| Crystal | Space group | System | Theory | Remark | Result |
|---|---|---|---|---|---|
| AuSe2Br6 | P-1 | at 3 GPa | r2SCAN+D3(BJ) | - | dilatation ΔV/V -13.30 % |
| orthorhombic MnYC2 | Cmcm | ↑↓↑↓ spin order | hybrid DFT (HSE06) | - | net magnetic moment μ 0.00 μB/atom |
| triclinic Pt4Rh4W | P1 | - | DFT (r2SCAN) | - | number of electrons in occupied 5d states per W atom 4.7; occupied W 5d band centre relative to EF -3.63 eV; number of electrons in occupied 4d states per Rh atom 8.2; occupied Rh 4d band centre relative to EF -2.88 eV; number of electrons in occupied 5d states per Pt atom 8.8; occupied Pt 5d band centre relative to EF -3.93 eV |
| cubic RhPtFeGe | F-43m | - | SevenNet-0 (machine-learned potential) | - | lowest zone-center optical phonon frequency (negative if imaginary) -49.07 cm⁻¹ |
| tetragonal zinc germanium diphosphide (ZnGeP2) | P-4m2 | - | DFT (r2SCAN) | - | shear modulus 55 GPa; E 136 GPa |
| orthorhombic AlZnCuSe3 | C222_1 | light: 520, lifetime: 1, gap: HSE06, bands: semilocal | a photovoltaic cell's simulation (drift-diffusion, with HSE06's gap and AMSET on r2SCAN's bands) | - | power conversion efficiency under 520 nm laser illumination 56.2 %; open-circuit photovoltage under laser excitation at 520 nm 1.72 V; Jsc/Pin (520 nm laser) 393 mA/W; J–V curve fill factor at a laser wavelength of 520 nm 83 % |
| triclinic MnCo3La4O12 | P-1 | (100) facet, terminated by a half layer of O over O and O | DFT (r2SCAN) | - | work function φ 4.36 eV |
| MnPS3(001) [C2/m] covered by TaBO4(100) [I4_1/amd] | - | - | r2SCAN+rVV10 | - | work of separation (WoS) 0.333 J/m2; shortest interatomic distance across the interface 3.08 Å; interfacial dipole shift -0.0963 eV |
| α-aluminium oxide | - | defect pair of the Cu interstitial and a Ga dopant on an Al site (Cu_i–Ga_Al) | PBE0 | the host may rearrange around Ga_Al–Cu_i(-1); the host may rearrange around Cu_i(-1) | binding energy Eb for Ga_Al^× + Cu_i′ → (Ga_Al-Cu_i)′ (isolated defects minus complex) 1.70 eV |
| Mn3Si | Pm-3n | - | DFT (r2SCAN) | metallic, and in good metals electrons carry most of the heat | B/G 0.92; compressional wave velocity 5.61 km/s; transverse elastic wave velocity vt 3.74 km/s; mean acoustic wave velocity 4.09 km/s; Debye characteristic temperature 521 K; κ_min 1.3 W/m-K |
| RhPdAl2 | P4/mmm | - | DFT (r2SCAN) | - | mean Bader effective charge QB of Rh -2.26 e; mean Bader effective charge QB of Pd -1.66 e; mean Bader effective charge QB of Al 1.96 e |
| SnSe2(0001) [P-3m1] covered by C(0001) [P6_3/mmc] | - | - | r2SCAN+rVV10 | this method failed a lab check: work of separation | work of separation (WoS) 0.301 J/m2 |